First-principles data

1. NaBTe2 (space group Amm2): MACE-MPA-0 (machine-learned potential) (remark: doubtful: it relaxed to a cell whose proportions differ from the given one's by over 8%) cell volume V (Z = 2) 251.1 Å³
2. Pu₂SOBr₂ (space group P-4m2, #115): GGA-PBEsol cell volume V 136.5 Å³, number of formula units Z 1
3. TaCo2As3 (space group Cmcm): r2SCAN+rVV10 cell volume V 346.1 Å³, number of atoms in the cell 24, volume per atom 14.42 Å³
4. Sn3Si7C2 (space group Cm): PET-OMat-S (machine-learned potential) cell volume V 448.7 Å³, number of formula units Z 2
5. Sn₂GeSi (space group C222, #21): PET-MAD-S 1.6 (machine-learned potential) cell volume V 180.8 Å³, number of formula units Z 2, volume per atom 22.60 Å³
6. FeCo₃Ga₄ (space group P4/mmm, #123): r2SCAN meta-GGA (remark: doubtful) cell volume V (8 atoms) 95.81 Å³, volume per atom 11.98 Å³
7. Sr4CaYCu4Co2O14 (space group C2/m): r2SCAN+U cell volume V (52 atoms) 670.8 Å³
8. pseudobrookite-type Sc₂TiO₅: GGA-PBEsol cell volume V (Z = 4) 396.8 Å³, volume per atom 12.40 Å³